Computed values

| Crystal | Space group | Functional | Result |
|---|---|---|---|
| orthorhombic CSi₃Sn₂ | Imm2, orthorhombic | PBEsol | volume of the unit cell (12 atoms) 244.6 Å³ |
| cubic GaMgPdRh | F4̄3m, cubic | HSE12s | volume of the unit cell 227.2 Å³; number of atoms in the cell 16; volume per atom 14.20 Å³ |
| LaAg3Sb2 | P-3m1 | PET-OMat-S (machine-learned potential) | volume of the unit cell (Z = 1) 144.0 Å³; volume per atom 24.00 Å³ |
| tetragonal CoTi | P4/mmm, tetragonal | PET-OMat-S (machine-learned potential) | volume of the unit cell (Z = 1) 26.53 Å³ |